Calculated properties

As2Ge6P6Se3 in No. 157 by TASK → computed excess of the least direct gap over the band gap in TASK 0.63 eV
WMoS4 in Pmma by TASK → computed excess of the least direct gap over the band gap in TASK 0.65 eV
InMg2O6Ta in No. 146 by TASK → computed excess of the least direct gap over the band gap in TASK 0.09 eV
BaCu2GeS4 in No. 152 by TASK → computed excess of the least direct gap over the band gap in TASK 0.12 eV
Na2ZnSiO4 in Pc by TASK → computed excess of the least direct gap over the band gap in TASK 0.18 eV
BaGaLaO4 in No. 19 by TASK → computed excess of the least direct gap over the band gap in TASK 0.00 eV
B12Ge2Mg in No. 62 by TASK → computed excess of the least direct gap over the band gap in TASK 0.11 eV